Y4N2Te3 (space group C2/m) by r²SCAN+rVV10 -> electron effective mass m* 0.44 m_0
Ba2HfZrN4 (space group P4mm) by r²SCAN -> electron effective mass m* 0.34 m_0
CsBrF$_{6}$ (cesium hexafluorobromate) (space group R$\bar{3}$m) by PBEsol (remark: doubtful) -> electron effective mass m* 2.00 m_0
GaAl$_{2}$Te$_{3}$ (gallium aluminum telluride) (space group C2/m) by r²SCAN+D4 -> electron effective mass m* 0.37 m_0
LiAlO2 (space group P63/mmc), at 12 GPa by r²SCAN -> electron effective mass m* 0.56 m_0
Be$_{2}$Si$_{2}$Bi$_{3}$Sb (space group C2) by HSE06 -> electron effective mass m* 0.16 m_0
C$_{26}$H$_{24}$N$_{6}$O$_{8}$ (space group P$\bar{1}$) by r²SCAN+rVV10 -> electron effective mass m* 5.30 m_0
Al3Si2O7(OH)3 (space group P-1) by r²SCAN -> electron effective mass m* 0.43 m_0
CaMg$_{3}$Te$_{4}$ (calcium magnesium telluride) (space group Pm$\bar{3}$m) by r²SCAN -> electron effective mass m* 0.23 m_0
SrCuSF (space group P4/nmm) by r²SCAN -> electron effective mass m* 0.37 m_0
Sr$_{3}$Ce$_{2}$ZrAs$_{6}$ (strontium cerium zirconium arsenide) (space group C2/m) by r²SCAN+rVV10 -> electron effective mass m* 14.00 m_0
Na4BaSb2 (space group R-3m) by r²SCAN -> electron effective mass m* 0.14 m_0
LiInGeO4 (space group Pnma) by r²SCAN -> electron effective mass m* 0.35 m_0
Ba$_{5}$CaSi$_{2}$O$_{2}$ (space group Imm2) by HLE16 -> electron effective mass m* 0.69 m_0
InSiTe (space group R$\bar{3}$m) by r²SCAN+rVV10 -> electron effective mass m* 0.17 m_0
ScInAl$_{2}$N$_{4}$ (scandium indium aluminum nitride) (space group C2/m) by TPSS -> electron effective mass m* 0.57 m_0
NaAgRe$_{2}$O$_{8}$ (sodium silver rhenium oxide) (space group C2/m) by r²SCAN+rVV10 -> electron effective mass m* 4.20 m_0
Li3IrF7 (space group Cm) by r²SCAN -> electron effective mass m* 43.00 m_0
YAuSe$_{2}$ (yttrium gold selenide) (space group Pc) by r²SCAN -> electron effective mass m* 0.27 m_0
CmBr2 (space group P63/mmc) by r²SCAN+rVV10 -> electron effective mass m* 2.80 m_0
Rb2KIrBr6 (space group Fm-3m) by r²SCAN+rVV10 -> electron effective mass m* 0.72 m_0
cubic potassium niobate, under 8 GPa pressure by PBEsol -> electron effective mass m* 0.37 m_0
Rb4HClBr2 (space group P2/m) by r²SCAN (remark: doubtful) -> electron effective mass m* 1.36 m_0
Mg$_{4}$Zn$_{4}$S$_{5}$Se$_{3}$ (space group P3m1) by r²SCAN -> electron effective mass m* 0.23 m_0
ordered Cs$_{0.5}$Na$_{0.5}$H (space group R3m) by optB88-vdW -> electron effective mass m* 0.44 m_0
triclinic C₁₄H₁₁DyN₂O₁₁ (space group #2) by r²SCAN+rVV10 -> electron effective mass m* 5.70 m_0
NbO(AsO$_{4}$) (space group Pnma) by r²SCAN -> electron effective mass m* 1.00 m_0
NaOsTeO6 (space group P312) by r²SCAN -> electron effective mass m* 1.70 m_0
SrB$_{2}$S$_{4}$ (space group I4/m) by r²SCAN -> electron effective mass m* 0.50 m_0
CaSn(PO$_{4}$)$_{2}$ (space group C2/c) by r²SCAN -> electron effective mass m* 0.71 m_0
ZrSi$_{2}$C$_{3}$ (space group P3m1) by r²SCAN (remark: doubtful) -> electron effective mass m* 0.62 m_0
GaAl$_{4}$BP$_{6}$ (space group P3m1) by PBEsol -> electron effective mass m* 0.23 m_0